{"formula": "Li3VO4·8H2O", "sg": "P1", "xc": "r²SCAN+rVV10", "field gradient Vzz (V) [×10²¹ V/m²]": -1.12, "field gradient's asymmetry (V)": 0.29, "quadrupole coupling size (V) [MHz]": 1.41, "highest NQR line (V) [MHz]": 0.300}
{"formula": "Ra2NiN2", "sg": "I4/mmm", "xc": "r²SCAN", "field gradient Vzz (N) [×10²¹ V/m²]": -2.93, "field gradient's asymmetry (N)": 0.01, "quadrupole coupling size (N) [MHz]": 1.45, "highest NQR line (N) [MHz]": 1.09}
{"formula": "potassium scandium pyrophosphate", "sg": "P21/c", "xc": "r²SCAN", "field gradient Vzz (K) [×10²¹ V/m²]": -1.23, "field gradient's asymmetry (K)": 0.55, "quadrupole coupling size (K) [MHz]": 1.79, "highest NQR line (K) [MHz]": 0.939, "field gradient Vzz (Sc) [×10²¹ V/m²]": 1.55, "field gradient's asymmetry (Sc)": 0.51}
{"formula": "EuOF", "sg": "R-3m", "xc": "r²SCAN", "field gradient Vzz (O) [×10²¹ V/m²]": -0.162, "field gradient's asymmetry (O)": 0.00, "quadrupole coupling size (O) [MHz]": 0.100, "highest NQR line (O) [MHz]": 0.030, "field gradient Vzz (F) [×10²¹ V/m²]": 1.28, "field gradient's asymmetry (F)": 0.00}